DFT results

sodium strontium silver phosphide NaSrAg$_{2}$P$_{2}$ (P$\bar{3}$m1) by r²SCAN → volume of the unit cell 132.5 Å³, number of formula units Z 1, volume per atom 22.09 Å³
strontium yttrium sulfide SrY$_{2}$S$_{4}$ (Pnma) by r²SCAN → volume of the conventional unit cell (28 atoms) 689.6 Å³
Al$_{2}$In$_{2}$PAs$_{3}$ (C2/m) by r²SCAN → unit cell volume 320.3 Å³, number of atoms in the cell 16
sodium lithium hydride Na$_{3}$LiH$_{4}$ (Pm$\bar{3}$m) by PBEsol → cell volume V 99.16 Å³, number of formula units Z 1, volume per atom 12.39 Å³